Calculations on V3Co3Pt2 (Pmmm, no. 47) with r2SCAN + SOC yield a spin magnetisation of 0.26 T.